DFT results

When CaCu6Sb4 in P-6 is calculated with r2SCAN, the interband ε_2 at 0.5 eV is 141, the interband ε_2 at 0.75 eV is 75, the interband ε_2 at 1 eV is 42, the interband ε_2 at 1.25 eV is 26, the interband ε_2 at 1.5 eV is 21 and the interband ε_2 at 2 eV is 20.